Calculated properties

- orthorhombic BaFe₂OS₂ (space group #59): r2SCAN rms atomic displacement of barium per Cartesian direction at 0 K 0.039 Å, rms atomic displacement of iron per Cartesian direction at 0 K 0.048 Å, rms atomic displacement of oxygen per Cartesian direction at 0 K 0.062 Å, rms atomic displacement of sulfur per Cartesian direction at 0 K 0.052 Å
- rhombohedral LiSr₃RuO₆ (space group #167): r2SCAN rms atomic displacement of lithium per Cartesian direction at 0 K 0.102 Å, rms atomic displacement of strontium per Cartesian direction at 0 K 0.038 Å, rms atomic displacement of ruthenium per Cartesian direction at 0 K 0.031 Å, rms atomic displacement of oxygen per Cartesian direction at 0 K 0.059 Å
- Lu₂CdS₄ thiospinel: r2SCAN rms atomic displacement of lutetium per Cartesian direction at 0 K 0.035 Å, rms atomic displacement of cadmium per Cartesian direction at 0 K 0.042 Å, rms atomic displacement of sulfur per Cartesian direction at 0 K 0.051 Å
- B2 ZrRu (space group #221): r2SCAN rms atomic displacement of zirconium per Cartesian direction at 0 K 0.034 Å, rms atomic displacement of ruthenium per Cartesian direction at 0 K 0.033 Å
- rhombohedral Zn₂Sc₂O₅ (space group #160): r2SCAN rms atomic displacement of zinc per Cartesian direction at 0 K 0.043 Å, rms atomic displacement of scandium per Cartesian direction at 0 K 0.043 Å, rms atomic displacement of oxygen per Cartesian direction at 0 K 0.055 Å